DFT-r2SCAN predicts that the (10-12) facet of ErMg2S2Se (P-3m1) has a surface energy of 0.54 J/m².
DFT-r2SCAN predicts that the (110) facet of Al5La3O12 garnet (remark: may be polar) has a surface energy of 1.80 J/m².
SevenNet-l3i5 (machine-learned potential) gives the (100) facet of O5PbTi2 (Pmmn) (9.3 Å thick film) a surface energy of 0.67 J/m².
DFT-r2SCAN predicts that the (001) facet of NiV (P4/mmm) (non-spin-polarized) has a surface energy of 2.97 J/m².
HSE12s predicts that the (0001) surface of La2Pd6B (P-3m1) (21.2 Å film) (remark: doubtful: it includes the strain energy of another functional's geometry) has a surface energy of 0.87 J/m².
DFT-PBEsol gives the (331) facet of Cd3Pr (Fm-3m) a surface energy of 0.94 J/m².
DFT-r2SCAN gives the (100) surface of CuNi3O6 (Cmmm) a surface energy of 1.48 J/m².
MACE-MPA-0 (machine-learned potential) predicts that the (100) facet of LiS2Y (I41/amd) (10.8 Å thick film) has a surface energy of 0.43 J/m².
DFT-r2SCAN predicts that the (001) facet of BaCu2S2 (I41/amd) has a surface energy of 0.37 J/m².
DFT-r2SCAN gives the (110) facet of F4LiSb (P213) (top layer SbF, then F) a surface energy of 0.36 J/m².
DFT-r2SCAN predicts that the (11-20) facet of Ca3LiO6Sb (R-3c) has a surface energy of 1.12 J/m².
DFT-r2SCAN gives the (10-10) facet of AlPt5 (P-62m) (4.1 Å thick film) a surface energy of 2.11 J/m².
DFT-r2SCAN gives the (10-12) surface of Sc3AsP2 (P-3m1) (ending in Sc3AsP2 over Sc3AsP2) a surface energy of 0.80 J/m².
DFT-r2SCAN predicts that the (02-21) facet of rhombohedral GaLaO3 has a surface energy of 1.33 J/m².
DFT-r2SCAN gives the (0001) facet of BaO24P6Ti4 (R-3) (top layer Ti, then 3 O) a surface energy of 1.40 J/m².
DFT-HSE06 predicts that the (110) facet of AlInZr2 (P4/mmm) (8.6 Å thick film) (remark: doubtful: it includes the strain energy of another functional's geometry) has a surface energy of 1.50 J/m².
DFT-r2SCAN gives the (010) facet of N4ThY3 (Cmmm) a surface energy of 1.15 J/m².
DFT-r2SCAN predicts that the (001) facet of Li2O4SiSr (I-42m) (remark: may be polar) has a surface energy of 2.15 J/m².
r2SCAN+rVV10 predicts that the (010) facet of FeRbSe2 (C2/c) has a surface energy of 0.20 J/m².
DFT-r2SCAN gives the (100) facet of Cu3Au-type Pt3V (top layer a half layer of Pt, then VPt) a surface energy of 2.35 J/m².
r2SCAN+rVV10 predicts that the (001) facet of CsSb (P212121) has a surface energy of 0.22 J/m².
DFT-PBEsol gives the (10-10) facet of AsCrTi (P-62m) (5.7 Å thick film) a surface energy of 2.27 J/m².
r2SCAN+U predicts that the (10-2) surface of Bi3FeO7 (P21) has a surface energy of 0.45 J/m².
r2SCAN+rVV10 gives the (011) surface of BaDyCuTe3 (Cmcm) (ending in Cu over Te) a surface energy of 0.52 J/m².